- Ge5Si(010) surface (P2_1/m, No. 11), hydrogen-terminated film, 8.0 Å thick: HISS CBM depth below vacuum 2.96 eV
- AgScSe2 (P-31m, No. 162): a learned potential, on a structure that the potential relaxed and DFT didn't MLIP-relaxed volume (no DFT relaxation) 21.05 A^3/atom, ΔE_f with both energy and relaxation from an ML potential instead of DFT -1.188 eV/atom, MLP-predicted formation energy with respect to competing phases for a structure relaxed by the MLP only, without DFT 87 meV per atom
- FrEuPS4 (P2_1/m, No. 11): r2SCAN+rVV10 electron DOS mass m_de 0.61 m0, CB effective density of states at 300 K 1.2e+19 per cm³, energy offset of the next same-spin conduction band 0.38 eV, ΔE from CBM to opposite-spin CBM 0.00 eV, density of states effective mass of holes 18 m0, N_V (300 K) 1.9e+21 per cm³
- GdI4 (C2/m): Meep, on r2SCAN with the gap of HSE06 wire-grid extinction ratio (ER) at λ = 365 nm 0.5 dB, wire-grid polarizer transmittance at 365 nm 95 %
- orthorhombic Nd2S3: r2SCAN shifted to the HSE06 gap n_∞ 2.64, ε_∞ 6.97, refractive index n (λ = 589 nm) 2.87, static electronic birefringence 0.036, birefringence at 589 nm 0.047, energy at which direct absorption first reaches 1 per micrometre 2.32 eV; vs lab value: Nd2S3 (γ, Th3P4-defect structure, I-43d): electronic permittivity = 7.1
- Mn2Co3IrGa2 (P-4m2, No. 115): r²SCAN B 159 GPa
- TiZnBi (I4/mmm), +1.8% shear strain between [110] and [001]: r²SCAN (remark: without LO-TO splitting) top zone-centre optical mode 262 cm⁻¹
- La3Al3Ga2SnO14 (P321, No. 150): MACE-MPA-0 (machine-learned potential) Debye characteristic temperature from elastic data 388.6 K
- C13H18N2O3Sn (P-1): r2SCAN+rVV10 E_above_hull 219 meV per atom, cohesive energy per atom 4.62 eV/atom, volumetric mass density 1.87 g/cm3, energy of formation including the spin-orbit interaction -0.193 eV/atom
- Sc3Pd2Ge4 (C2/m, No. 12): r²SCAN resistivity–mean free path product along the worst axis 53.0 ×10⁻¹⁶ Ω m²
- BaSnCuSe3, thin film exposing the (001) face, ~9 Å thick, indexed on the ordered crystal's axes, outermost Se replaced by Te: N12-SX theoretical band gap E_g 0.00 eV
- ZrMo3C4 (I4/mmm, No. 139): GGA-PBEsol (remark: without LO-TO splitting) top zone-centre optical mode 692 cm⁻¹
- AgMnPtO6 (C2/c): r²SCAN volume per atom 11.1 A^3/atom
- amorphous Al83Hf17 oxynitride with 28% N: r2SCAN+rVV10 (remark: a learned potential made the glass) mean Z*_Al 2.77 e, mean Z*_Hf 4.46 e, mean Z*_N -2.45 e, mean Z*_O -2.10 e
- LuNiPb (P-62m, No. 189): r²SCAN C11 164 GPa, C12 60.1 GPa, C13 79.8 GPa, C33 117 GPa, C44 69.3 GPa
- C6H13NO4 (P2/c): r2SCAN+rVV10 volumetric mass density 1.30 g/cm3
- BaSrMnS3 (Cmcm): r2SCAN+rVV10 m_e* 0.63 m0
- Sc2MnInC (P4/mmm, No. 123): r²SCAN N(E_F) 0.34 per eV per atom
- Ir3Sn7 (Im-3m, No. 229): PBEsol+DMFT at 600 K with a fixed double counting, paramagnetic DMFT gap in the paramagnetic phase 0.0 eV, mass enhancement m*/m from DFT+DMFT 1.03, DMFT Sommerfeld coefficient per mole of formula units 4.4 mJ/(mol K²), largest single-axis instantaneous local moment from dynamical mean-field theory 1.25 μB, largest long-lived local moment along one axis in paramagnetic DMFT 0.00 μB
- GeSi2 (Imma, No. 74): r2SCAN0 theoretical band gap E_g 1.77 eV
- MgSnS2 (P6_3mc, No. 186): SCAN+rVV10 volume per atom 24.7 A^3/atom
- NaCrTiS4 (Cm, No. 8), at a pressure of 2.5 GPa: GGA-PBEsol largest atomic spin magnetic moment 2.515 μB
- WSnS2Se2 (P-3m1, No. 164), in the unit cell of VSnS2Se2: PBEsol+SOC electronic density of states near the Fermi level (within about 0.2 eV) 0.256 states/eV per atom
- CdMn2Cl6 (P-31m, No. 162): r2SCAN+U+rVV10 Néel transition temperature 7.4 K, mean-field critical temperature 14 K, Weiss temperature θ_W 12 K, magnon energy bandwidth 2.8 meV, largest spin-wave velocity 0.14 km/s, minimum spin-wave velocity 0.11 km/s
- Sr2WMoO6 (P2_1/c, No. 14): r2SCAN+U Pugh's ratio B/G 2.32, longitudinal speed of sound 6.18 km/s, shear-wave speed c_s 3.23 km/s, average speed of sound 3.62 km/s, characteristic Debye temperature Θ 458 K, κ_min 1.3 W/m-K
- Y4CoPt3 (Pmm2, No. 25): r²SCAN Y 4d PDOS per atom integrated over occupied states 2.0, Y 4d-band center vs. E_F (occupied states) -2.50 eV, Pt 5d PDOS per atom integrated over occupied states 9.0, Pt 5d-band center vs. E_F (occupied states) -3.57 eV, Co 3d PDOS per atom integrated over occupied states 7.8, Co 3d-band center vs. E_F (occupied states) -2.10 eV
- ZnAlPS (R3m, No. 160), free carriers (electrons): HSE06 with spin–orbit coupling thermoelectric power (TEP) at 600 K with doping of 1e+18 per cubic centimetre -566 μV/K, thermoelectric power (TEP) at 600 K with doping of 1e+19 per cubic centimetre -369 μV/K, thermoelectric power (TEP) at 600 K with doping of 1e+20 per cubic centimetre -185 μV/K, thermoelectric power (TEP) at 600 K with doping of 1e+21 per cubic centimetre -63 μV/K
- Zr3Zn3C (Fd-3m, No. 227), neutral missing Zr atom, Zr-rich growth conditions: r²SCAN formation energy E_f 3.71 eV
- MgSiAsP (Cc, No. 9), missing Mg atom: r2SCAN with HSE06 band edges (remark: further charges may be stable) photoluminescence linewidth at 300 K for recombination of a valence-band hole with the defect in charge state -2 0.22 eV
- Ti2Pt9Sb (P4/mmm, No. 123): r²SCAN resistivity–mean free path product along the worst axis 43.0 ×10⁻¹⁶ Ω m²
- In5Sb3Te3 (Pmm2, No. 25): HSE theoretical minimum direct band gap 0.416 eV
- Ba6AsSe3S2 (C2/m, No. 12): r2SCAN+rVV10 hole effective mass at 3° from [10−1] 2.8 m0, m*_h,b 4.0 m0, hole effective mass at 2° from [101] 4.5 m0